{"formula": "Ba4Hf5KN10", "sg": "P4/n, no. 85", "case": "neutral nitrogen vacancy, N-rich conditions", "xc": "r2SCAN", "E_f [eV]": 0.26}